Rh2CuGe (P4/mmm); MS-B86bl; computed E_gap 0.00 eV